Simulation summary

* Cm AlGa3N4(010) [wurtzite (11-20)] on P63/mmc AgCoO2(0001): r²SCAN+rVV10 with HSE06 band edges valence offset (film less substrate) -1.16 eV, conduction offset (film less substrate) -0.22 eV
* cubic RbF(100)/tetragonal AlGaAs2(001) [zincblende (100)]: r²SCAN+rVV10 with HSE06 band edges valence offset (film less substrate) -4.92 eV, conduction offset (film less substrate) 1.08 eV